Computed values

Y2ScRu9 (R-3m) by PBEsol+DMFT -> electronic specific heat coefficient 54.12 mJ/(mol K²)
Sn₂Co₂Ca (I4/mmm) by PBEsol+DMFT -> electronic specific heat coefficient 9.135 mJ/(mol K²)
Ru₃Ta₂C₂N₃ (P3m1) by PBEsol+DMFT -> electronic specific heat coefficient 10.78 mJ/(mol K²)
MoSnS₃Te (P3m1) by PBEsol+DMFT -> electronic specific heat coefficient 3.108 mJ/(mol K²)
Ag₃Ru₃MoTa (P6̄m2) by PBEsol+DMFT -> electronic specific heat coefficient 23.440 mJ/(mol K²)
Cr₃Si (Fm3̄m), uniaxially strained by +1.6% along [001] by PBEsol+DMFT -> electronic specific heat coefficient 16.852 mJ/(mol K²)
CuPd₂Ni₃ (P3̄m1), at 3 GPa by PBEsol+DMFT -> electronic specific heat coefficient 119.76 mJ/(mol K²)
Al₄MoTi (001) surface (Imma), 12.1 Å thick film by PBEsol+DMFT -> electronic specific heat coefficient 8.928 mJ/(mol K²)
FeZn5 (Cmmm), on the lattice of FeNi5 by PBEsol+DMFT -> electronic specific heat coefficient 24.630 mJ/(mol K²)
NiLaSiN (100) surface (P4/nmm), 7.6 Å thick film by PBEsol+DMFT -> electronic specific heat coefficient 6.084 mJ/(mol K²)
Al₄Ni₂Co₃Ru₃ (100) surface (P2/m), 18.2 Å thick film by PBEsol+DMFT -> electronic specific heat coefficient 53.63 mJ/(mol K²)
Co₂ScCSi (Fmm2) by PBEsol+DMFT -> electronic specific heat coefficient 9.500 mJ/(mol K²)
Cd₃Nb (Pm3̄m) by PBEsol+DMFT -> electronic specific heat coefficient 4.900 mJ/(mol K²)
Mo₂Y₂O₇ pyrochlore, +1% isotropic strain within the (001) plane by PBEsol+DMFT -> electronic specific heat coefficient 134.9 mJ/(mol K²)
MoTaSi (Fmmm) by PBEsol+DMFT -> electronic specific heat coefficient 6.774 mJ/(mol K²)
CdNi₂Pt₃ (P4/mmm) by PBEsol+DMFT -> electronic specific heat coefficient 46.218 mJ/(mol K²)